First-principles data

Task: estimate the DFT (PBEsol) result for rhombohedral lanthanum bismuth iron oxide (LaBi2FeO6) (R3, rhombohedral).
Answer: unit cell volume (hexagonal axes) 440.7 Å³ and number of formula units Z 3

Task: estimate the HSEsol result for orthorhombic intermetallic Au3Ag4 (Immm, orthorhombic).
Answer: unit cell volume 235.9 Å³ and number of atoms in the cell 14

Task: estimate the r²SCANh result for triclinic RbAs3O4Cl2 (P1, triclinic).
Answer: unit cell volume (10 atoms) 223.2 Å³

Q: What does rVV10 give for monoclinic HfAg2Br2Cl4 (C2/m, monoclinic)?
A: The unit-cell volume (Z = 2) is 484.6 Å³.

Q: What does r²SCAN+U+rVV10 give for monoclinic cesium manganese iodide (Cs2MnI4) (P21/m, monoclinic)?
A: The cell volume V (14 atoms) is 650.0 Å³.

Q: What does SevenNet-0 (machine-learned potential) give for triclinic lithium copper oxide (Li5CuO4) (P-1, triclinic)?
A: The volume of the unit cell (10 atoms) is 93.47 Å³.

Task: estimate the DFT (PBEsol) result for orthorhombic tantalum niobium nitride (TaNbN2) (Imm2, orthorhombic).
Answer: conventional cell volume 85.01 Å³ and number of formula units Z 2

Q: What does DFT (r2SCAN) give for orthorhombic zinc phosphide (ZnP2) (Pna21, orthorhombic)?
A: The unit-cell volume (12 atoms) is 235.8 Å³.

Task: estimate the r²SCAN+rVV10 result for orthorhombic TbSeBr (Pmmn, orthorhombic).
Answer: volume of the conventional unit cell 184.6 Å³ and number of formula units Z 2

Q: What does r²SCAN+rVV10+SOC give for tetragonal intermetallic AuPd2Zn (I4/mmm, tetragonal)?
A: The unit cell volume (8 atoms) is 119.7 Å³.

Task: estimate the hybrid DFT (HSE06) result for trigonal CrRbTe2O8 (P-3, trigonal).
Answer: conventional cell volume (Z = 1) 212.1 Å³ and volume per atom 17.67 Å³

Task: estimate the DFT (r2SCAN) result for HfTaSe4 (Pm).
Answer: volume of the conventional unit cell 149.3 Å³ and number of atoms in the cell 6

Task: estimate the r²SCAN+U result for monoclinic indium chromium fluoride (InCrF4) (C2/c, monoclinic).
Answer: cell volume V (24 atoms) 343.0 Å³

Q: What does hybrid DFT (HSE06) give for monoclinic rubidium thallium indium selenide (RbTl3In4Se4) (Cm, monoclinic)?
A: The cell volume V is 776.0 Å³, the number of atoms in the cell is 24 and the volume per atom is 32.33 Å³.

Q: What does DFT (PBEsol) give for rhombohedral bismuth ruthenium oxide (BiRuO3) (R3c, rhombohedral)?
A: The volume of the unit cell (hexagonal axes, Z = 6) is 353.6 Å³ and the volume per atom is 11.79 Å³.

Q: What does PBE+D3(BJ) give for HfCl4 (P2/c)?
A: The unit cell volume (Z = 2) is 272.7 Å³.

Task: estimate the DFT (r2SCAN) result for cubic intermetallic ZrTi16Fe15 (Fm-3m, cubic).
Answer: unit cell volume 1784 Å³, number of formula units Z 4 and volume per atom 13.94 Å³

Task: estimate the DFT (r2SCAN) result for trigonal intermetallic IrNiCu (P3m1, trigonal).
Answer: unit cell volume (Z = 1) 37.27 Å³

Task: estimate the PET-OMat-S (machine-learned potential) result for MgCdS2 (Cm).
Answer: unit cell volume 786.9 Å³ and number of atoms in the cell 32

Task: estimate the TPSS result for orthorhombic In4N3As (Pmm2, orthorhombic).
Answer: unit cell volume (Z = 1) 148.6 Å³ and volume per atom 18.58 Å³

Task: estimate the DFT (r2SCAN) result for LuYGaSbO7 (C2/c).
Answer: cell volume V 1063 Å³ and number of atoms in the cell 88

Task: estimate the Stillinger-Weber (force field) result for orthorhombic Hg3Cd2Se2Te3 (Imm2, orthorhombic).
Answer: cell volume (20 atoms) 627.0 Å³

Q: What does DFT-LDA give for orthorhombic PbAu4SiP4 (Amm2, orthorhombic)?
A: The volume of the unit cell is 390.0 Å³, the number of atoms in the cell is 20 and the volume per atom is 19.50 Å³.

Q: What does PET-OMat-S (machine-learned potential) give for hexagonal tantalum niobium nitride (TaNb2N3) (P-6m2, hexagonal)?
A: The unit cell volume (Z = 1) is 66.31 Å³ and the volume per atom is 11.05 Å³.

Q: What does PET-OMat-S (machine-learned potential) give for Ni (Fm-3m)?
A: The unit cell volume (4 atoms) is 43.06 Å³ and the volume per atom is 10.76 Å³.

Q: What does DFT (PBEsol) give for trigonal intermetallic PtIrNi (P3m1, trigonal)?
A: The unit cell volume (6 atoms) is 80.36 Å³.

Q: What does DFT (r2SCAN) give for Ag2Ga2SeSTe2 (P1)?
A: The unit cell volume is 213.6 Å³, the number of formula units Z is 1 and the volume per atom is 26.70 Å³.

Task: estimate the DFT (r2SCAN) result for tetragonal intermetallic HfTiIr4Zn2 (I4mm, tetragonal).
Answer: unit cell volume 474.3 Å³ and number of atoms in the cell 32

Q: What does DFT (PBEsol) give for hexagonal tantalum niobium nitride (Ta5NbN6) (P-6, hexagonal)?
A: The cell volume is 134.9 Å³, the number of formula units Z is 1 and the volume per atom is 11.24 Å³.

Q: What does DFT (r2SCAN) give for La2Ir2Pt2P3 (I-4m2)?
A: The unit cell volume is 329.6 Å³ and the number of atoms in the cell is 18.

Q: What does DFT (r2SCAN) give for tetragonal intermetallic Fe4Ni15Sn (P4/mmm, tetragonal)?
A: The unit cell volume (Z = 1) is 224.2 Å³.

Task: estimate the DFT (r2SCAN) result for tetragonal calcium nickel tin arsenide (Ca2Ni4SnAs3) (P-4m2, tetragonal).
Answer: unit cell volume 169.2 Å³ and number of formula units Z 1